DFT results

According to GGA-PBEsol, PdLi$_2$H$_3$ in Immm, #71 has an ω$_{ln}$ of 42.6 meV, a clean-limit London penetration depth of 47 nm, a ξ$_0$ (clean limit) of 63 nm, a relative width of the superconducting gap distribution on the Fermi surface of 91 % and a λ$_{ep}$⟨(ħω)²⟩ of 3263 meV². At the r²SCAN level, ZrTi3N3 in Cm (spin-orbit: if heavy) shows an ω$_{ln}$ of 34.4 meV, a r2SCAN London penetration depth λ$_L$ in the clean limit, including any SOC correction of 64 nm, a ξ$_{clean}$ (r²SCAN, incl. spin-orbit coupling correction, if any) of 218 nm, a superconducting gap variation across the Fermi surface (r2SCAN, SOC-corrected where applicable) of 59 % and a product λ⟨ω²⟩ of EPC constant and mean square phonon frequency in r2SCAN, with any SOC correction of 872 meV².